Calculated properties

According to r²SCAN+rVV10 with HSE06 band edges, Zn on Bi's site in Ba2ZnBi2 (space group Ibam) has a 0–0 transition energy for electron capture starting from charge state +1 of 0.29 eV, a lattice relaxation energy for electron capture by the +1 charge state of 0.17 eV, a mean phonon energy Eph for capture of an electron by the +1 charge state of 11 meV, a lower limit of the Huang-Rhys parameter for electron capture at q = +1 of 15.2 and a classical barrier for nonradiative electron capture in the +1 charge state of 0.02 eV.
At the HISS level, tetragonal TiNi2Si2 (space group #139) (remark: without LO-TO splitting) shows a highest Γ-point phonon frequency of 574 cm^-1.
According to DFT-r2SCAN, pyrite-type CoTe2 has a shear modulus μ of 49.7 GPa, a Young's modulus of 121 GPa, a transverse contraction ratio of 0.22, a density ρ of 8.05 g/cc, an incompressibility K of 71.2 GPa and a universal elastic anisotropy (AU) of 0.00. As measured, CoTe2 (marcasite, Pnnm) has a density of 8 g/cm³ (from X-ray cell).
According to HSE06 + spin-orbit coupling, rhombohedral ordered BaZr0.5Ti0.5S3 (space group #166) has an undoped conductivity σ along lattice vector a divided by scattering time τ at 600 K of 0.0060 ×10¹⁸ per Ω m s, an undoped conductivity σ along lattice vector a divided by scattering time τ at 900 K of 0.094 ×10¹⁸ per Ω m s, an undoped electrical conductivity over relaxation time along the c axis at 600 K of 0.0062 ×10¹⁸ per Ω m s and an undoped electrical conductivity over relaxation time along the c axis at 900 K of 0.10 ×10¹⁸ per Ω m s.
According to DFT-r2SCAN, cubic Ge3N4 (space group #220) has a ratio of bulk to shear moduli (K/G) of 1.84, a compressional wave velocity of 7.85 km/s, a shear wave velocity of 4.40 km/s, an average sound velocity of 4.90 km/s, a Debye temperature θD of 651 K and a minimum lattice thermal conductivity of 1.8 W/mK.
According to DFT-HSE06, CaLu2O4 (space group Fd-3m) has a calculated Eg of 5.41 eV.
At the PET-OMAD-S (machine-learned potential) level, orthorhombic TaV2W3 (space group #38) shows a lowest zone-center optical phonon frequency (negative if imaginary) of 130.0 cm^-1.
According to DFT-PBEsol, orthorhombic W3S8O (space group #65) has a lowest zone-center optical phonon frequency (negative if imaginary) of -458.5 cm^-1.
According to r²SCAN+rVV10, monoclinic C15H16O3S (space group #7) has a sulfur 3p occupation number per atom of 2.8 and a VBM-referenced center of mass of the occupied S 3p partial DOS of -4.86 eV.
At the HISS level, rhombohedral Re2GaC (space group #160) shows a volume per atom of 12.1 Å³ per atom.
At the BLYP level, orthorhombic Nb4VGe (space group #38) shows a density of states within about 0.4 eV of the Fermi energy of 0.971 states/eV per atom.
At the DFT-HSE06 level, orthorhombic Al2S2Se (space group #44) (in the Ga2S2Se lattice) shows a calculated Eg of 2.17 eV.